Computed values

We ran r2SCAN+rVV10 on P63/mcm Hf5Ge3(0001) on Fm-3m CaF2(111) and found that its shortest distance across is 2.15 Å and its interface dipole is 1.23 eV.
When Fd-3m YPt2(110) on Pnma GdAlO3(001) is calculated with r2SCAN+rVV10, the shortest distance across is 2.17 Å and the interface dipole is 0.279 eV.
When I4/m Ti5Te4(110) on P42/nmc HfO2(001) is calculated with r2SCAN+rVV10, the shortest distance across is 2.06 Å and the interface dipole is -0.41 eV.
When a film of L10 NbIr(101) on cubic BaZrO3(100), coincidence cell 3 is calculated with r2SCAN+rVV10, the shortest distance across is 2.01 Å and the interface dipole is 1.54 eV.
We ran r2SCAN+rVV10 on a film of CsCl-type NdCd(100) on anti-PbCl2-type Cs2S(100) and found that its shortest distance across is 2.76 Å and its interface dipole is 2.83 eV.
When a film of eulytite-type Bi4Ge3O12(110) on γ-Sr2GeSe4(100) is calculated with r2SCAN+rVV10, the shortest distance across is 2.33 Å and the interface dipole is 1.14 eV.
We ran r2SCAN+rVV10 on I41/amd Sn(100) on F-43m ScPtSb(110) and found that its shortest distance across is 2.68 Å and its interface dipole is 0.0407 eV.
We ran r2SCAN+rVV10 on a film of orthorhombic FeAl6(001) on orthorhombic InGaN2(010) [wurtzite (10-10)] and found that its shortest distance across is 1.79 Å and its interface dipole is -0.0715 eV.
We ran r2SCAN+rVV10 on a film of cubic Nb3Pt(110) on cubic Y2O3(110) and found that its shortest distance across is 2.08 Å and its interface dipole is 2.66 eV.
We ran r2SCAN+rVV10 on a film of hexagonal MgB2(10-10) on tetragonal InGaAs2(112) [zincblende (110)] and found that its shortest distance across is 2.03 Å and its interface dipole is 0.15 eV.
We ran r2SCAN+rVV10 on a film of fluorite-type DyH2(111) on cubic SrO(100) and found that its shortest distance across is 2.22 Å and its interface dipole is 1.74 eV.
When a film of cubic RuAl(111) on tetragonal TlInTe2(100) is calculated with r2SCAN+rVV10, the shortest distance across is 2.56 Å and the interface dipole is -0.44 eV.
When a film of monoclinic NbAs2(001) on orthorhombic Y3TaO7(110) is calculated with r2SCAN+rVV10, the shortest distance across is 1.93 Å and the interface dipole is 0.80 eV.
We ran r2SCAN+rVV10 on a film of rhombohedral Ti2O3(01-12) on tetragonal WO3(001) and found that its shortest distance across is 1.94 Å and its interface dipole is -2.99 eV.
We ran r2SCAN+rVV10 on a film of hexagonal ScTe(10-13) on triclinic Nb2Se9(010) and found that its shortest distance across is 2.44 Å and its interface dipole is -2.00 eV.
We ran r2SCAN+rVV10 on a film of orthorhombic AuSn4(110) on cubic BeS(110) and found that its shortest distance across is 2.78 Å and its interface dipole is -0.246 eV.